Computed values

## CuCo2(AsO4)2 (P-1)
r²SCAN+U results
conduction-band effective mass: 6.70 mₑ

## monoclinic K₃Sc₂UTe₆ (#12)
r²SCAN+rVV10 results
conduction-band effective mass: 0.74 mₑ

## monoclinic Rb₃NaAuICl₂ (#6)
r²SCAN+D3(BJ)-ATM results
remark: doubtful
conduction-band effective mass: 0.69 mₑ

## monoclinic LaScGe₂O₇ (#5)
DFT (r2SCAN) results
conduction-band effective mass: 0.52 mₑ

## monoclinic Ag₃FeF₇ (#8)
r²SCAN+U results
conduction-band effective mass: 3.60 mₑ

## Ag2GaAlSe4 (I-4)
r²SCAN+rVV10 results
conduction-band effective mass: 0.14 mₑ

## tetragonal BaSrCa₂P₂O (#107)
TASK results
conduction-band effective mass: 0.32 mₑ

## cubic ordered KMg₀.₅Hg₀.₅F₃ (#225)
DFT (r2SCAN) results
conduction-band effective mass: 0.65 mₑ

## rhombohedral NaMg₂Cd₂P₃ (#166)
DFT (r2SCAN) results
remark: doubtful
conduction-band effective mass: 0.11 mₑ

## rhombohedral CoMn₃O₈ (#166)
r²SCAN+U results
conduction-band effective mass: 4.00 mₑ

## tetragonal Sr₂FeSbO₆ (#87)
r²SCAN+U results
conduction-band effective mass: 1.80 mₑ

## zinc blende cadmium(II) sulfide (#216), uniaxial strain ∥ [110]: +3%
DFT (r2SCAN) results
conduction-band effective mass: 0.15 mₑ
measured: unstrained CdS (wurtzite, P63mc): electron mass 0.205 m_e (single crystal, exciton magneto-absorption)